Computed values

| formula | symmetry | theory | remark | result |
|---|---|---|---|---|
| Cs3AuPo | P63/m | r²SCAN+rVV10 | - | conventional cell volume 477.2 Å³; number of atoms in the cell 10; volume per atom 47.72 Å³ |
| HgZnTe2 | P3m1 | DFT (LDA) | - | volume of the conventional unit cell (4 atoms) 122.1 Å³ |
| Na2LiNpO4 | P2/m | r²SCAN+U | - | volume of the conventional unit cell (Z = 1) 100.3 Å³ |
| La5Tl3Br | P63/mcm | DFT-PBE | - | cell volume 583.4 Å³; number of formula units Z 2 |
| MgPb5 | P-62m | DFT-PBEsol | - | unit cell volume 172.0 Å³; number of atoms in the cell 6; volume per atom 28.66 Å³ |
| thiogallate-type CdAl2S4 | - | vdW-DF3-opt2 | - | cell volume V 313.0 Å³; number of atoms in the cell 14 |
| Fe6Ga3Al2V | Immm | DFT-PBEsol | - | cell volume V 274.3 Å³; number of atoms in the cell 24 |
| orthorhombic MnCoSi | Pnma | DFT-r2SCAN | - | cell volume V 144.0 Å³; number of formula units Z 4 |
| K2PbSnAs2 | P3m1 | BLYP | - | volume of the unit cell 216.1 Å³; number of formula units Z 1 |
| Y2PdAg | P4/mmm | rev-vdW-DF2 | - | cell volume (Z = 1) 89.15 Å³; volume per atom 22.29 Å³ |
| Cu2O3 | Ia-3 | DFT-r2SCAN | - | volume of the conventional unit cell (80 atoms) 780.0 Å³ |
| CsBiF4 | P4/mmm | DFT-HSE06 | - | conventional cell volume (6 atoms) 114.0 Å³ |
| spinel AgIn5S8 | - | r²SCAN+rVV10 | - | unit cell volume 1273 Å³; number of atoms in the cell 56 |
| C16 Zr2Ni | I4/mcm | HSE06+D3 | - | volume of the unit cell (Z = 4) 207.1 Å³; volume per atom 17.26 Å³ |
| Na2VI3F | Immm | PET-OMat-S (machine-learned potential) | - | cell volume V 417.5 Å³; number of formula units Z 2 |
| In2GaSb3 | P3m1 | DFT-PBEsol | - | cell volume (Z = 1) 195.6 Å³ |
| MoRuSi | F-43m | DFT (LDA) | - | unit-cell volume (Z = 4) 186.7 Å³ |
| Mn3Sn | Pm-3m | SevenNet-0 (machine-learned potential) | not the ground state | unit cell volume (4 atoms) 58.80 Å³ |
| Ag2ScIrO4 | P-31m | DFT-HSE06 | - | cell volume (Z = 3) 319.9 Å³ |
| Y5Si3N9 | Cmce | DFT-r2SCAN | - | unit cell volume 1718 Å³; number of formula units Z 8; volume per atom 12.63 Å³ |
| VTlF2 | R-3m | DFT-r2SCAN | - | volume of the conventional unit cell (hexagonal axes, Z = 3) 233.6 Å³ |
| NaLiMnS2 | Cm | DFT-PBEsol | - | unit-cell volume 180.8 Å³; number of atoms in the cell 10 |
| Cu7Ag | Fm-3m | DFT-r2SCAN | - | unit cell volume 391.4 Å³; number of atoms in the cell 32 |
| CdHg3SSe3 | Pm | DFT-r2SCAN | - | cell volume V 228.0 Å³; number of formula units Z 1; volume per atom 28.50 Å³ |